Boltzmann equation in the hybrid HSE06 run on AlAsO3 [Pnma], temperature: 300 finished: orientation-averaged phonon thermal conductivity at 300 K calculated with the HSE06 hybrid functional = 4.99 W m⁻¹ K⁻¹, min. principal κL (300 K, BTE, HSE06) = 4.49 W m⁻¹ K⁻¹, ratio of maximum to minimum directional lattice thermal conductivity at 300 K from the Boltzmann transport equation with HSE06 = 1.19, average phonon linewidth as a percentage of frequency at 300 K from a BTE calculation at the HSE06 level = 3.30 %, κC/(κP + κC) at 300 K (phonon BTE, HSE06) = 13.00 %